DFT results

Cu2ZnSiSe4 (space group I-4) by r²SCAN -> energy above the ground-state hull 0.0 meV atom⁻¹, crystal binding energy relative to isolated atoms 3.50 eV per atom, ρ 5.27 g cm⁻³ [experimental value: Cu2ZnSiSe4 (wurtz-stannite, Pmn21): density = 5.242 g/cm³ (300 K, X-ray)]
cubic LaN(100) covered by rock-salt TbAs(100) by r2SCAN+rVV10 (remark: this method failed a lab check: work of separation) -> W<sub>sep</sub> 0.790 J m⁻²